DFT results

Calculations on BaMg₄Pd₂ (P4₂/mnm) with DFT-r2SCAN yield a Ba 5d contribution to N(EF) in states per eV per Ba atom of 0.66 and a Pd 4d contribution to N(EF) in states per eV per Pd atom of 0.10.

Calculations on Ta₆W₅Cr (Immm) with DFT-r2SCAN yield a Ta 5d contribution to N(EF) in states per eV per Ta atom of 0.39, a W 5d contribution to N(EF) in states per eV per W atom of 0.51 and a Cr 3d contribution to N(EF) in states per eV per Cr atom of 0.71.

With DFT-r2SCAN, we obtain for TiCuAu₂ (Pmmm) a Ti 3d contribution to N(EF) in states per eV per Ti atom of 0.88, a Cu 3d contribution to N(EF) in states per eV per Cu atom of 0.072 and an Au 5d contribution to N(EF) in states per eV per Au atom of 0.078.

Calculations on Hf₃Al₃C (Fd-3m) with DFT-r2SCAN yield a Hf 5d contribution to N(EF) in states per eV per Hf atom of 1.06, an Al 3p contribution to N(EF) in states per eV per Al atom of 0.27 and a C 2p contribution to N(EF) in states per eV per C atom of 0.18.

Calculations on Ti₄FeIr (P4/mmm) with DFT-r2SCAN yield a Ti 3d contribution to N(EF) in states per eV per Ti atom of 0.68, a Fe 3d contribution to N(EF) in states per eV per Fe atom of 0.54 and an Ir 5d contribution to N(EF) in states per eV per Ir atom of 0.22.

With DFT-r2SCAN, we obtain for SmRu₄B₄ (I4₁/acd) a Sm 5d contribution to N(EF) in states per eV per Sm atom of 0.50, a Ru 4d contribution to N(EF) in states per eV per Ru atom of 1.26 and a B 2p contribution to N(EF) in states per eV per B atom of 0.22.

Calculations on Cu₃TeS₂ (C2/m) with DFT-r2SCAN yield a Cu 3d contribution to N(EF) in states per eV per Cu atom of 0.37, a Te 5s contribution to N(EF) in states per eV per Te atom of 0.011, a Te 5p contribution to N(EF) in states per eV per Te atom of 0.78 and a S 3p contribution to N(EF) in states per eV per S atom of 0.55.

Calculations on RhPd5Au6 (Immm) with DFT-r2SCAN yield a Rh 4d contribution to N(EF) in states per eV per Rh atom of 2.60, a Pd 4d contribution to N(EF) in states per eV per Pd atom of 0.72 and an Au 5d contribution to N(EF) in states per eV per Au atom of 0.23.

Calculations on CsNa2Si17 (Fd-3m) with DFT-r2SCAN yield a Si 3p contribution to N(EF) in states per eV per Si atom of 0.20.

Calculations on Ca2La3Pd4 (P21/c) with DFT-r2SCAN yield a Ca 3d contribution to N(EF) in states per eV per Ca atom of 0.28, a La 5d contribution to N(EF) in states per eV per La atom of 1.03, a La 4f contribution to N(EF) in states per eV per La atom of 0.085 and a Pd 4d contribution to N(EF) in states per eV per Pd atom of 0.10.

With DFT-r2SCAN, we obtain for Ti₁₀AlSb₅ (I422) a Ti 3d contribution to N(EF) in states per eV per Ti atom of 1.29, an Al 3p contribution to N(EF) in states per eV per Al atom of 0.12, a Sb 5s contribution to N(EF) in states per eV per Sb atom of 0.008 and a Sb 5p contribution to N(EF) in states per eV per Sb atom of 0.068.

With DFT-r2SCAN, we obtain for Ba3Ag2In4 (C2/m) a Ba 5d contribution to N(EF) in states per eV per Ba atom of 0.60, an Ag 4d contribution to N(EF) in states per eV per Ag atom of 0.054, an In 5s contribution to N(EF) in states per eV per In atom of 0.052 and an In 5p contribution to N(EF) in states per eV per In atom of 0.85.

With DFT-r2SCAN, we obtain for Rh₅Ga₂Ge (Pbam) a Rh 4d contribution to N(EF) in states per eV per Rh atom of 0.65, a Ga 4s contribution to N(EF) in states per eV per Ga atom of 0.017, a Ga 4p contribution to N(EF) in states per eV per Ga atom of 0.046, a Ge 4s contribution to N(EF) in states per eV per Ge atom of 0.014 and a Ge 4p contribution to N(EF) in states per eV per Ge atom of 0.089.

With DFT-r2SCAN, we obtain for Ca₂Cu₅Zn₅ (Pmmm) a Ca 3d contribution to N(EF) in states per eV per Ca atom of 0.42, a Cu 3d contribution to N(EF) in states per eV per Cu atom of 0.078 and a Zn 3d contribution to N(EF) in states per eV per Zn atom of 0.009.

Calculations on BaBiO₃ (barium bismuthate) (Imma) with DFT-r2SCAN yield a Ba 5d contribution to N(EF) in states per eV per Ba atom of 0.008, a Bi 6s contribution to N(EF) in states per eV per Bi atom of 0.23, a Bi 6p contribution to N(EF) in states per eV per Bi atom of 0.055 and an O 2p contribution to N(EF) in states per eV per O atom of 0.18.

With DFT-r2SCAN, we obtain for NbNi₃Au₂ (Cmmm) a Nb 4d contribution to N(EF) in states per eV per Nb atom of 0.82, a Ni 3d contribution to N(EF) in states per eV per Ni atom of 0.56 and an Au 5d contribution to N(EF) in states per eV per Au atom of 0.059.

Calculations on NbPtAu (Cmcm) with DFT-r2SCAN yield a Nb 4d contribution to N(EF) in states per eV per Nb atom of 0.96, a Pt 5d contribution to N(EF) in states per eV per Pt atom of 0.38 and an Au 5d contribution to N(EF) in states per eV per Au atom of 0.097.

With DFT-r2SCAN, we obtain for Sc₄GeSbTe₂ (P2/m) a Sc 3d contribution to N(EF) in states per eV per Sc atom of 0.54, a Ge 4s contribution to N(EF) in states per eV per Ge atom of 0.002, a Ge 4p contribution to N(EF) in states per eV per Ge atom of 0.057, a Sb 5s contribution to N(EF) in states per eV per Sb atom of 0.003, a Sb 5p contribution to N(EF) in states per eV per Sb atom of 0.055 and a Te 5s contribution to N(EF) in states per eV per Te atom of 0.002.

Calculations on Pr₄Y₁₁S₂₂ (C2/m) with DFT-r2SCAN yield a Pr 5d contribution to N(EF) in states per eV per Pr atom of 0.27, an Y 4d contribution to N(EF) in states per eV per Y atom of 0.093 and a S 3p contribution to N(EF) in states per eV per S atom of 0.013.

With DFT-r2SCAN, we obtain for Zr₃Nb₂Ga₃ (P6₃/mcm) a Zr 4d contribution to N(EF) in states per eV per Zr atom of 0.44, a Nb 4d contribution to N(EF) in states per eV per Nb atom of 0.65, a Ga 4s contribution to N(EF) in states per eV per Ga atom of 0.012 and a Ga 4p contribution to N(EF) in states per eV per Ga atom of 0.27.

Calculations on Pr₂Co₁₂P₇ (P-6) with DFT-r2SCAN yield a Pr 5d contribution to N(EF) in states per eV per Pr atom of 0.37, a Co 3d contribution to N(EF) in states per eV per Co atom of 0.46 and a P 3p contribution to N(EF) in states per eV per P atom of 0.21.

Calculations on CeNiRuGe₂ (P4/nmm) with DFT-r2SCAN yield a Ce 5d contribution to N(EF) in states per eV per Ce atom of 0.47, a Ce 4f contribution to N(EF) in states per eV per Ce atom of 1.17, a Ni 3d contribution to N(EF) in states per eV per Ni atom of 0.35, a Ru 4d contribution to N(EF) in states per eV per Ru atom of 0.46, a Ge 4s contribution to N(EF) in states per eV per Ge atom of 0.026 and a Ge 4p contribution to N(EF) in states per eV per Ge atom of 0.25.

With DFT-r2SCAN, we obtain for LaFe2GeN (Cmcm) a La 5d contribution to N(EF) in states per eV per La atom of 0.037, a La 4f contribution to N(EF) in states per eV per La atom of 0.009, a Fe 3d contribution to N(EF) in states per eV per Fe atom of 0.11, a Ge 4s contribution to N(EF) in states per eV per Ge atom of 0.003, a Ge 4p contribution to N(EF) in states per eV per Ge atom of 0.020 and a N 2p contribution to N(EF) in states per eV per N atom of 0.018.

With DFT-r2SCAN, we obtain for MgTi₂Ir₃ (P4/mmm) a Ti 3d contribution to N(EF) in states per eV per Ti atom of 0.75 and an Ir 5d contribution to N(EF) in states per eV per Ir atom of 0.36.

Calculations on La4NiIn (C2/c) with DFT-r2SCAN yield a La 5d contribution to N(EF) in states per eV per La atom of 0.78, a La 4f contribution to N(EF) in states per eV per La atom of 0.085, a Ni 3d contribution to N(EF) in states per eV per Ni atom of 0.29, an In 5s contribution to N(EF) in states per eV per In atom of 0.031 and an In 5p contribution to N(EF) in states per eV per In atom of 0.46.

With DFT-r2SCAN, we obtain for BaZr2As2O (P4/mmm) a Ba 5d contribution to N(EF) in states per eV per Ba atom of 0.19, a Zr 4d contribution to N(EF) in states per eV per Zr atom of 0.86, an As 4s contribution to N(EF) in states per eV per As atom of 0.011, an As 4p contribution to N(EF) in states per eV per As atom of 0.15 and an O 2p contribution to N(EF) in states per eV per O atom of 0.059.

Calculations on FeRh5Pt2 (I4/mmm) with DFT-r2SCAN yield a Fe 3d contribution to N(EF) in states per eV per Fe atom of 0.37, a Rh 4d contribution to N(EF) in states per eV per Rh atom of 1.13 and a Pt 5d contribution to N(EF) in states per eV per Pt atom of 0.99.

Calculations on HfPdZn (P4/mmm) with DFT-r2SCAN yield a Hf 5d contribution to N(EF) in states per eV per Hf atom of 0.57, a Pd 4d contribution to N(EF) in states per eV per Pd atom of 0.070 and a Zn 3d contribution to N(EF) in states per eV per Zn atom of 0.009.

With DFT-r2SCAN, we obtain for HoAu₃Al₇ (R-3c) a Ho 5d contribution to N(EF) in states per eV per Ho atom of 0.28, an Au 5d contribution to N(EF) in states per eV per Au atom of 0.035 and an Al 3p contribution to N(EF) in states per eV per Al atom of 0.16.

Calculations on La₂ScRh₄Ga₃ (P-4m2) with DFT-r2SCAN yield a La 5d contribution to N(EF) in states per eV per La atom of 0.77, a La 4f contribution to N(EF) in states per eV per La atom of 0.080, a Sc 3d contribution to N(EF) in states per eV per Sc atom of 0.85, a Rh 4d contribution to N(EF) in states per eV per Rh atom of 0.36, a Ga 4s contribution to N(EF) in states per eV per Ga atom of 0.056 and a Ga 4p contribution to N(EF) in states per eV per Ga atom of 0.47.

Calculations on La₄GaNTe (Cmcm) with r²SCAN+rVV10 yield a Te 5p contribution to N(EF) in states per eV per Te atom of 0.067.

Calculations on Cu₂Ag₇ (I4/mmm) with DFT-r2SCAN yield a Cu 3d contribution to N(EF) in states per eV per Cu atom of 0.078 and an Ag 4d contribution to N(EF) in states per eV per Ag atom of 0.041.